Simulation summary

According to r²SCAN, harmonic, Ni3ZnSi2 (P6/mmm) (element: Zn) has a r2SCAN rms vibrational amplitude of Zn per Cartesian direction at 298 K of 0.098 Å.